intermetallic Nb3VMn4 (space group P4/mmm)
functional: r2SCAN meta-GGA
compression modulus: 144 GPa

ThTl3 (space group Pm-3m)
functional: r2SCAN meta-GGA
compression modulus: 66 GPa

lanthanum gold silicide LaAu2Si2 (space group I4/mmm)
functional: r2SCAN meta-GGA
compression modulus: 117 GPa

sodium iridium telluride NaIrTe2 (space group P63/mmc)
functional: MACE-MPA-0+D3(BJ) (machine-learned potential)
compression modulus: 45 GPa

vanadium iron germanide VFe6Ge (space group P4/mmm)
functional: r2SCAN meta-GGA
compression modulus: 137 GPa

nickel iron gallium oxide NiFeGaO4 (space group Imma)
functional: r2SCAN meta-GGA
compression modulus: 205 GPa

CrB-type HfAl
functional: r2SCAN meta-GGA
compression modulus: 124 GPa

manganese titanium nitride MnTiN2 (space group I41/amd)
functional: r2SCAN meta-GGA
compression modulus: 219 GPa

barium iridium oxide Ba4Ir6O19 (space group I23)
functional: r2SCAN meta-GGA
compression modulus: 121 GPa

intermetallic Sc3Ru2Tl (space group P4/mmm)
functional: SG4
compression modulus: 113 GPa

manganese gallium oxide Mn3Ga2O8 (space group C2/m)
functional: r2SCAN+U
compression modulus: 174 GPa

gadolinium manganese aluminum sulfide Gd3MnAlS7 (space group P63)
functional: r2SCAN meta-GGA
compression modulus: 63 GPa

lanthanum manganese cobalt arsenide La2MnCo3As4 (space group P-4m2)
functional: r2SCAN meta-GGA
compression modulus: 100 GPa

Bi1 La1 O6 Pb1 Sn1 (space group R3)
functional: MACE-MPA-0+D3(BJ) (machine-learned potential)
compression modulus: 82 GPa

sodium lithium manganese iodide NaLiMnI4 (space group I-4)
functional: HSE06 hybrid DFT
compression modulus: 7 GPa

K2MoO2S2 (potassium dioxodithiomolybdate) (space group C2/c)
functional: r2SCAN+rVV10
compression modulus: 22 GPa